Sr3Al2Ge4 (#12) | DFT (r2SCAN) | stiffness matrix element C11 74.1 GPa | stiffness matrix element C12 43.7 GPa | stiffness matrix element C13 23.1 GPa | stiffness matrix element C22 121 GPa | stiffness matrix element C23 12.0 GPa | stiffness matrix element C33 117 GPa
MgHf2O5 (#63), oxygen vacancy (V_O), 8f site at (0, 0.05, 0.11) | DD-RSH-CAM (remark: further charges may be stable) | double donor level (+2/+1) above E_v 4.93 eV | double donor level (+2/+1) below E_c 3.13 eV | donor level (+1/0) above E_v 5.56 eV | donor level (+1/0) below E_c 2.50 eV | acceptor level (0/-1) above E_v 7.15 eV | acceptor level (0/-1) below E_c 0.91 eV
Y6Ag2Zn (#71) | DFT (r2SCAN) | reflectance at a wavelength of 450 nm 53 % | reflectance at a wavelength of 550 nm 56 % | reflectance at a wavelength of 633 nm 56 % | reflectance at a wavelength of 650 nm 57 %
junction between Hg0.4375Zn0.25Cd0.3125Te and Cd0.75Mg0.25Se0.0625Te0.9375, (001) orientation, at the in-plane lattice constant of Hg0.6875Zn0.3125Te | HSE06 + SOC | ΔE_c (Cd0.75Mg0.25Se0.0625Te0.9375 relative to Hg0.4375Zn0.25Cd0.3125Te) 0.585 eV | ΔE_v (Hg0.4375Zn0.25Cd0.3125Te relative to Cd0.75Mg0.25Se0.0625Te0.9375) 0.383 eV | calculated energy gap of Hg0.4375Zn0.25Cd0.3125Te 0.622 eV | calculated energy gap of Cd0.75Mg0.25Se0.0625Te0.9375 1.590 eV
CaGa2Bi2 (#166) | r2SCAN+rVV10 | CIE L* 76 | a* value -2 | b* 0.00 | colour coordinate C* (CIELAB) 3
K2UO4 (potassium monouranate) (#55) | r2SCAN shifted to the HSE06 gap | refractive index at 589 nm for light polarized along a 1.75 | b-axis refractive index at 589 nm 1.85 | n_c(589 nm) 1.95
Ir3Pt (#166) | DFT (r2SCAN) | ω_p 8.14 eV | root-mean-square Fermi velocity 5.98 ×10⁵ m/s | ρ_0λ product 4.89 ×10⁻¹⁶ Ω m² | smallest principal plasma frequency 7.03 eV | highest plasma frequency ω_p in any direction 8.65 eV | ρλ product along the best axis 4.34 ×10⁻¹⁶ Ω m²
Co6Ge5 (#12) | DFT (r2SCAN) | net magnetic moment μ 0.2 μB per atom
Ca2FePdH6 (Fm-3m) | DFT (r2SCAN) | net magnetic moment μ 0.0 μB per atom
YGa6AlN8 (#111), neutral aluminum on the gallium site (Al_Ga) (site 2 of 3), periodic cell with 32 atoms | DFT-PBEsol | calculated largest spacing between adjacent energy levels near the Fermi level 1.773 eV | calculated HOMO-LUMO gap 1.773 eV
AgSnSb (P3m1) | DFT (LDA) | density of states N(E) averaged over approximately E_F ± 0.4 eV 0.457 states/eV per atom
Ca2Fe5B4 (Fmmm) | DFT (r2SCAN) | Fe–B nearest-neighbor distance 1.98 Å | Ca–B nearest-neighbor distance 2.80 Å